Simulation summary

formula  functional  remark  electron Schottky barrier [eV]  hole Schottky barrier [eV]
Au (100) (Fm-3m)/La2O2S (0001) (P-3m1)  r²SCAN+rVV10 with HSE06 band edges  this method failed a lab check: a barrier's change between two metals on one substrate  2.28  1.81